Simulation summary

With DFT-HSE06, we obtain for a neutral S vacancy (next to 1 Ag and 3 Ti) in Ti3Ag3S8 (R-3m) (28-atom cell, from the pure elements) (remark: doubtful: it includes the strain energy of another functional's geometry) a formation energy of 2.39 eV.
With PET-OMAD-S (machine-learned potential), we obtain for a neutral V_Lu center in LuIr₃B₂ (P6/mmm) (pure-element reservoirs, 36-atom supercell) a formation energy of 3.73 eV.
Calculations on a neutral V_Zn center (4-fold site) in Zn₂GeSiN₄ (Pm) (pure-element reservoirs, 32-atom supercell) with DFT-r2SCAN yield a formation energy of 4.54 eV.
Calculations on a neutral Zr_In center in Heusler ZrAu₂In (pure-element reservoirs, 32-atom supercell) with DFT-r2SCAN yield a formation energy of 0.03 eV.
Calculations on a neutral V_Ga center (site 3 of 3) in InGa₃P₃As (Pm) (pure-element reservoirs, 32-atom supercell) with DFT-PBEsol yield a formation energy of 3.78 eV.
Calculations on a neutral Cu vacancy (6-fold site) in Ag7Cu3 (R-3m) (40-atom cell, Cu-rich) with r²SCAN+D3(BJ)-ATM yield a formation energy of 1.11 eV.
With BEEF-vdW, we obtain for a neutral Tl vacancy (site 2 of 2) in FrTl3I4 (Cmmm) (32-atom cell, from the pure elements) (remark: doubtful: it includes the strain energy of another functional's geometry) a formation energy of 2.14 eV.
With DFT-r2SCAN, we obtain for a neutral O vacancy in NaSr5Zn6O12 (P21) (O-rich) a formation energy of 0.36 eV.
With DFT-HSE06, we obtain for a neutral V_W center (next to 2 Se, 4 Te and 2 W) in a sheet of ordered WSe₀.₅Te₁.₅ (pure-element reservoirs, 36-atom supercell) (remark: doubtful: it includes the strain energy of another functional's geometry) a formation energy of 2.59 eV.
With DFT-r2SCAN, we obtain for a neutral V_Y center in YPtGe₂ (Immm) (Wyckoff position 4i (0, 0, 0.2), Y-rich limit) a formation energy of 3.13 eV.
With DFT-PBEsol, we obtain for a neutral Sn_Zr center in ZrRu₂Sn (P4/mmm) (pure-element reservoirs, 32-atom supercell) a formation energy of 1.57 eV.
With PET-OMat-S (machine-learned potential), we obtain for a neutral V_N center (site 2 of 3) in InAl₂N₃ (Cc) (pure-element reservoirs, 36-atom supercell) a formation energy of 3.28 eV.